Computed values

PET-OMat-S (machine-learned potential) predicts that monoclinic Bi2Sb2Se3Te3 (No. 8) has a volume of 33.5 Å^3/atom.